formula	symmetry	system	method	phonon frequency at which cumulative κ$_{lat}$ reaches 50% of the total [cm⁻¹]	phonon frequency at which cumulative κ$_{lat}$ reaches 90% of the total [cm⁻¹]
TaW$_7$	Im$\bar{3}$m	temp. 300 K	DFT (r2SCAN)	127	178
AlCrRhO$_6$	P4$_2$nm	temp. 600 K	DFT (r2SCAN)	97	254
ZnInON	Pmc21	at 300 K	DFT (r2SCAN)	62	135
CuZnGaSe$_3$	Cm	temp. 600 K	DFT (r2SCAN)	34	82
Zn$_2$WO$_4$	C2/c	temp. 300 K	r²SCAN+U	49	331
ZnScCrS$_4$	Imma	temp. 300 K	DFT (r2SCAN)	48	134
In$_2$TeS$_2$	I4$_1$md	temp. 600 K	r²SCAN+rVV10	21	120
Ca$_2$Ga$_2$O$_2$Se$_3$	P$\bar{3}$m1	temp. 600 K	r²SCAN+rVV10	54	123
o-LuFeO$_3$	-	temp. 300 K	r²SCAN+U	59	247
BaGeV$_2$O$_8$	P$\bar{3}$	temp. 300 K	DFT (r2SCAN)	67	354
Ga-1212 (Sr$_2$YCu$_2$GaO$_7$)	-	temp. 600 K	DFT (r2SCAN)	72	486
scheelite-type KIO$_4$	-	temp. 300 K	DFT (r2SCAN)	41	116
La2OS2	Cmc21	at 600 K	DFT (r2SCAN)	47	164
monoclinic Nb$_6$C$_5$	-	temp. 300 K	DFT (r2SCAN)	143	218
Zr$_2$N$_2$S	P$\bar{3}$m1	temp. 600 K	DFT (r2SCAN)	116	253
Zn$_2$InGaO$_5$	P6$_3$/mmc	temp. 300 K	DFT (r2SCAN)	71	164
Mg$_7$Si$_8$O$_{22}$(O$_2$)	C2/m	temp. 600 K	DFT (r2SCAN)	115	421
BaMo$_2$O$_4$(PO$_4$)$_2$	P2$_1$/c	temp. 600 K	DFT (r2SCAN)	55	319
MgNi2TeO6	P21/c	at 300 K	r²SCAN+U	63	276
ScTe	P6$_3$/mmc	temp. 600 K	DFT (r2SCAN)	52	102
SrYO(BO3)	Pnma	at 600 K	DFT (r2SCAN)	65	259
MgAs$_2$O$_4$	P4$_2$/mbc	temp. 300 K	DFT (r2SCAN)	53	269
K4EuP2S8	Ibam	at 300 K	r²SCAN+rVV10	34	117
HfGeTe$_4$	Cmc2$_1$	temp. 300 K	r²SCAN+rVV10	31	72